First-principles data

Ni3Cu2 (R-3m)
functional: DFT-r2SCAN
mean Bader effective charge QB of Ni: -0.02 e
mean Bader effective charge QB of Cu: 0.03 e

Hf2ZrNi4P4 (Pm)
functional: DFT-r2SCAN
mean Bader effective charge QB of Hf: 1.70 e
mean Bader effective charge QB of Zr: 1.68 e
mean Bader effective charge QB of Ni: -0.13 e
mean Bader effective charge QB of P: -1.14 e

Ba4PtAu2 (C2/m)
functional: DFT-r2SCAN
mean Bader effective charge QB of Ba: 1.10 e
mean Bader effective charge QB of Pt: -1.69 e
mean Bader effective charge QB of Au: -1.36 e

SrCu2Au3 (P6/mmm)
functional: DFT-r2SCAN
mean Bader effective charge QB of Sr: 1.47 e
mean Bader effective charge QB of Cu: 0.13 e
mean Bader effective charge QB of Au: -0.58 e

W2Ni3Si Laves phase
functional: DFT-r2SCAN
mean Bader effective charge QB of W: 0.57 e
mean Bader effective charge QB of Ni: -0.42 e
mean Bader effective charge QB of Si: 0.14 e

Al2CO (Pna2_1)
functional: DFT-r2SCAN
mean Bader effective charge QB of Al: 2.43 e
mean Bader effective charge QB of C: -3.05 e
mean Bader effective charge QB of O: -1.82 e

OsSbSe (P21/c)
functional: DFT-r2SCAN
mean Bader effective charge QB of Os: -0.13 e
mean Bader effective charge QB of Sb: 0.51 e
mean Bader effective charge QB of Se: -0.38 e

MgZnSi (F-43m)
functional: DFT-r2SCAN
mean Bader effective charge QB of Mg: 1.60 e
mean Bader effective charge QB of Zn: 0.09 e
mean Bader effective charge QB of Si: -1.69 e

Co2Ni5Pt2 (C2/m)
functional: DFT-r2SCAN
mean Bader effective charge QB of Co: 0.42 e
mean Bader effective charge QB of Ni: 0.11 e
mean Bader effective charge QB of Pt: -0.70 e

DyPd2In (Fm-3m)
functional: DFT-r2SCAN
mean Bader effective charge QB of Dy: 1.62 e
mean Bader effective charge QB of Pd: -0.93 e
mean Bader effective charge QB of In: 0.24 e

Pd3Zn10 (Cm)
functional: DFT-r2SCAN
mean Bader effective charge QB of Pd: -0.69 e
mean Bader effective charge QB of Zn: 0.21 e

CaMgIn6 (P4/mmm)
functional: DFT-r2SCAN
mean Bader effective charge QB of Ca: 1.31 e
mean Bader effective charge QB of Mg: 1.47 e
mean Bader effective charge QB of In: -0.46 e